First-principles data

r²SCAN run on (0001) rhombohedral InScO3 surface (R-3, #148), outermost layer In, subsurface 3 O finished: energy separation of unfilled surface states below the conduction-band bottom = 0.30 eV, directionally averaged tensile surface stress = -2.3 N/m
r²SCAN run on (011) orthorhombic Mg2SrO3 surface (Immm, #71), outermost layer a half-occupied layer of Sr, subsurface O finished: energy separation of unfilled surface states below the conduction-band bottom = 1.13 eV, directionally averaged tensile surface stress = 1.0 N/m
r²SCAN run on Gd2NCl3 (Pbcn), (010) surface, ending in 0.5 Cl (out of NCl) over Gd, Cl, NCl0.5 (out of NCl) and Cl finished: energy separation of unfilled surface states below the conduction-band bottom = 0.11 eV, directionally averaged tensile surface stress = 0.3 N/m
r²SCAN run on Na2Cu2Si4O11 (P-1), (01-1) surface, ending in Cu over NaO finished: energy separation of unfilled surface states below the conduction-band bottom = 0.61 eV, directionally averaged tensile surface stress = -0.9 N/m
r²SCAN run on (10-12) trigonal Be2MgN2 surface (P-3m1, #164), outermost layer N, subsurface Be finished: energy separation of unfilled surface states below the conduction-band bottom = 1.23 eV, directionally averaged tensile surface stress = 1.9 N/m
r²SCAN run on (010) orthorhombic SmBS3 surface (Pna21, #33), outermost layer S, subsurface S (remark: 4f levels left out) finished: energy separation of unfilled surface states below the conduction-band bottom = 0.21 eV, directionally averaged tensile surface stress = 0.5 N/m
r²SCAN run on CuAlSeS (Cc), (010) surface, ending in AlSeS over Cu finished: energy separation of unfilled surface states below the conduction-band bottom = 0.17 eV, directionally averaged tensile surface stress = 0.5 N/m
r2SCAN+U run on (101) tetragonal V2FeO4 surface (I41/a, #88), outermost layer a half-occupied layer of V, subsurface Fe finished: energy separation of unfilled surface states below the conduction-band bottom = 0.59 eV, directionally averaged tensile surface stress = -0.2 N/m
r²SCAN run on Y2O2(CN2) (P-3m1), (0001) surface, ending in O over Y finished: energy separation of unfilled surface states below the conduction-band bottom = 0.15 eV, directionally averaged tensile surface stress = 4.6 N/m
r2SCAN+U run on orthorhombic nickel sulfate (NiSO4) (Cmcm, #63), (001) surface, outermost layer a half-occupied layer of Ni, subsurface O finished: energy separation of unfilled surface states below the conduction-band bottom = 1.10 eV, directionally averaged tensile surface stress = -0.3 N/m
r²SCAN run on (010) monoclinic NbGa4O8 surface (C2/m, #12), outermost layer GaO1.5 (out of NbGa4O8), subsurface Ga3NbO6.5 (out of NbGa4O8) and NbGa4O8 finished: energy separation of unfilled surface states below the conduction-band bottom = 0.44 eV, directionally averaged tensile surface stress = 1.8 N/m
r²SCAN run on (110) Th3P4-type zirconium(IV) nitride surface, outermost layer a half-occupied layer of Zr, subsurface ZrN finished: energy separation of unfilled surface states below the conduction-band bottom = 0.13 eV, directionally averaged tensile surface stress = -2.1 N/m
r2SCAN+rVV10 run on (100) triclinic C10H18Cu2N4O10 surface (P-1, #2), outermost layer H (out of CuH2C), subsurface H (out of HO2), N (out of NH), H (out of NH), 2 O (out of HO2), CuHC (out of CuH2C) and H finished: energy separation of unfilled surface states below the conduction-band bottom = 0.34 eV, directionally averaged tensile surface stress = 0.5 N/m